r2SCAN meta-GGA gives Sn2IrO6 (space group #136) (temperature: 300) a Γ_4ph/Γ_total of heat-carrying phonons at 300 K (r2SCAN, BTE) of 3.6 %, a phonon MFP at 50% of cumulative κL at 300 K from the Boltzmann transport equation with r2SCAN of 106.2 nm and a κL(isotopically pure)/κL(natural) − 1 (r2SCAN, 300 K) of 4.3 %.